Cs₃RbMg₂Pb₂ in Pm
functional: r2SCAN shifted to the HSE06 gap
calculated blueshift of the absorption onset from the bandgap: 0.40 eV
absorption threshold for vertical transitions at α = 10 μm⁻¹: 1.35 eV
direct absorption coefficient at 589 nm: 66 per μm
theoretical maximum power conversion efficiency of a 0.5 μm thick solar cell from direct absorption: 4.8 %

Zr₃Au₄Sn₄ in I4̄2m
functional: r2SCAN shifted to the HSE06 gap
calculated blueshift of the absorption onset from the bandgap: 0.60 eV
absorption threshold for vertical transitions at α = 10 μm⁻¹: 1.49 eV
direct absorption coefficient at 589 nm: 63 per μm
theoretical maximum power conversion efficiency of a 0.5 μm thick solar cell from direct absorption: 11.4 %

InGa₄Te₇ in Pmn2₁
functional: r2SCAN+rVV10 shifted to the HSE06 gap
calculated blueshift of the absorption onset from the bandgap: 0.12 eV
absorption threshold for vertical transitions at α = 10 μm⁻¹: 0.69 eV
direct absorption coefficient at 589 nm: 10 per μm
theoretical maximum power conversion efficiency of a 0.5 μm thick solar cell from direct absorption: 10.9 %

SrCaMgAs₂ in Cmc2₁
functional: r2SCAN+rVV10 shifted to the HSE06 gap
calculated blueshift of the absorption onset from the bandgap: 0.57 eV
absorption threshold for vertical transitions at α = 10 μm⁻¹: 2.75 eV
direct absorption coefficient at 589 nm: 1.0 per μm
theoretical maximum power conversion efficiency of a 0.5 μm thick solar cell from direct absorption: 16.2 %

NaMg₄Bi₃ in R3̄m
functional: r2SCAN+rVV10 shifted to the HSE06 gap
calculated blueshift of the absorption onset from the bandgap: 0.71 eV
absorption threshold for vertical transitions at α = 10 μm⁻¹: 1.85 eV
direct absorption coefficient at 589 nm: 16 per μm
theoretical maximum power conversion efficiency of a 0.5 μm thick solar cell from direct absorption: 11.2 %

CaBi2Se4 in R-3m
functional: r2SCAN shifted to the HSE06 gap+SOC
calculated blueshift of the absorption onset from the bandgap: 0.14 eV
absorption threshold for vertical transitions at α = 10 μm⁻¹: 1.59 eV
direct absorption coefficient at 589 nm: 21 per μm
theoretical maximum power conversion efficiency of a 0.5 μm thick solar cell from direct absorption: 17.7 %

LiMgCrO₄ in Cmcm
functional: r2SCAN+U shifted to the HSE06 gap
calculated blueshift of the absorption onset from the bandgap: 1.55 eV
absorption threshold for vertical transitions at α = 10 μm⁻¹: 4.15 eV
direct absorption coefficient at 589 nm: 0.00 per μm
theoretical maximum power conversion efficiency of a 0.5 μm thick solar cell from direct absorption: 2.6 %

Mn₅VO₈ in C2/m
functional: r2SCAN+U shifted to the HSE06 gap
calculated blueshift of the absorption onset from the bandgap: 0.59 eV
absorption threshold for vertical transitions at α = 10 μm⁻¹: 3.48 eV
direct absorption coefficient at 589 nm: 0.00 per μm
theoretical maximum power conversion efficiency of a 0.5 μm thick solar cell from direct absorption: 4.7 %

Ag₂PdCl₆ in Pnnm
functional: r2SCAN shifted to the HSE06 gap
calculated blueshift of the absorption onset from the bandgap: 0.04 eV
absorption threshold for vertical transitions at α = 10 μm⁻¹: 1.51 eV
direct absorption coefficient at 589 nm: 37 per μm
theoretical maximum power conversion efficiency of a 0.5 μm thick solar cell from direct absorption: 31.7 %

NaIn₃Cr₂Cl₉ in C2/m
functional: r2SCAN+U+rVV10 shifted to the HSE06 gap
calculated blueshift of the absorption onset from the bandgap: 0.02 eV
absorption threshold for vertical transitions at α = 10 μm⁻¹: 0.73 eV
direct absorption coefficient at 589 nm: 1.9 per μm
theoretical maximum power conversion efficiency of a 0.5 μm thick solar cell from direct absorption: 14.3 %

bismuth sulfide in C2/m
functional: r2SCAN shifted to the HSE06 gap+SOC
calculated blueshift of the absorption onset from the bandgap: 0.11 eV
absorption threshold for vertical transitions at α = 10 μm⁻¹: 1.79 eV
direct absorption coefficient at 589 nm: 20 per μm
theoretical maximum power conversion efficiency of a 0.5 μm thick solar cell from direct absorption: 29.8 %

Sr₃Sn₂MoO₉ in C2/m
functional: r2SCAN+U shifted to the HSE06 gap
calculated blueshift of the absorption onset from the bandgap: 1.59 eV
absorption threshold for vertical transitions at α = 10 μm⁻¹: 4.48 eV
direct absorption coefficient at 589 nm: 0.091 per μm
theoretical maximum power conversion efficiency of a 0.5 μm thick solar cell from direct absorption: 2.0 %

Ti₂V₂O₇ in P1
functional: r2SCAN+U shifted to the HSE06 gap
calculated blueshift of the absorption onset from the bandgap: 0.19 eV
absorption threshold for vertical transitions at α = 10 μm⁻¹: 2.30 eV
direct absorption coefficient at 589 nm: 0.00 per μm
theoretical maximum power conversion efficiency of a 0.5 μm thick solar cell from direct absorption: 15.9 %

Rb₂Fe₂Cl₇ in C2/m
functional: r2SCAN+U+rVV10 shifted to the HSE06 gap
calculated blueshift of the absorption onset from the bandgap: 0.00 eV

MnO(SO₄) in P1̄
functional: r2SCAN+U shifted to the HSE06 gap
calculated blueshift of the absorption onset from the bandgap: 0.02 eV
absorption threshold for vertical transitions at α = 10 μm⁻¹: 0.89 eV
direct absorption coefficient at 589 nm: 2.5 per μm
theoretical maximum power conversion efficiency of a 0.5 μm thick solar cell from direct absorption: 27.8 %

CsNa₂HgF₆ in C2/m
functional: r2SCAN shifted to the HSE06 gap
calculated blueshift of the absorption onset from the bandgap: 0.01 eV
absorption threshold for vertical transitions at α = 10 μm⁻¹: 2.70 eV
direct absorption coefficient at 589 nm: 0.024 per μm
theoretical maximum power conversion efficiency of a 0.5 μm thick solar cell from direct absorption: 16.3 %